Computed values

At the r2SCAN+rVV10 with HSE06 band edges level, monolayer MgBr$_2$ stacked on monolayer WS$_2$ shows a barrier height for electrons going from WS$_2$ to MgBr$_2$ of 1.68 eV.

According to r2SCAN+rVV10 with HSE06 band edges, antimonene on HgI2 has a barrier height for electrons going from HgI$_2$ to antimonene of 0.367 eV.